{"formula": "a-Si₀.₂₄B₀.₅₅N₀.₂₁ (ρ = 2.446 g/cm³)", "xc": "r2SCAN+rVV10", "remark": "a learned potential made the glass; the alloy has partly unmixed", "harmonic heat capacity (100 K) [J/(g K)]": 0.221, "harmonic heat capacity (150 K) [J/(g K)]": 0.418, "harmonic heat capacity (200 K) [J/(g K)]": 0.603, "harmonic heat capacity (250 K) [J/(g K)]": 0.765, "harmonic heat capacity (300 K) [J/(g K)]": 0.900, "harmonic heat capacity (400 K) [J/(g K)]": 1.10}
{"formula": "Cd(101̄0) contact to single-layer MoS₂", "xc": "r2SCAN+rVV10 with HSE06 band edges", "remark": "this method failed a lab check: a barrier's change between two contacts, against spectra", "electron barrier [eV]": 0.346, "hole barrier [eV]": 1.732}
{"formula": "orthorhombic GaInSr₂O₅", "sg": "No. 36", "xc": "r2SCAN meta-GGA", "largest longitudinal e [C/m²]": 0.81, "largest longitudinal d [pC/N]": 7.8, "largest shear d [pC/N]": 10.2, "size of hydrostatic d [pC/N]": 3.8, "largest longitudinal g [mV m/N]": 62.5, "largest thickness coupling k2 [%]": 3.8}
{"formula": "monoclinic RhAg₃F₆", "sg": "No. 12", "xc": "r2SCAN meta-GGA", "electron Frohlich coupling": 2.80, "electron polaron binding [meV]": 76, "electron polaron mass [m_e]": 1.1, "hole Frohlich coupling": 7.47, "mean longitudinal polar phonon [meV]": 26}